formula	space group	functional	result
Ni5Ge	Cmme	DFT (r2SCAN)	Fermi velocity (RMS average) 1.67 10⁵ m/s; plasma frequency ω_p along a 2.60 eV; ω_p (E ∥ b) 2.97 eV; plasma frequency along the c axis 1.98 eV
C20H10F8O4	P-1	r²SCAN+rVV10	conduction-band effective mass 4.40 m₀